Computed values

According to GGA-PBEsol, FeZrCl₆ in P3̄1c has a bandwidth W of the frontier d manifold of 0.89 eV, a largest transfer integral within the frontier d-band manifold of 0.034 eV and a spread in frontier d-orbital energies εd of 0.75 eV.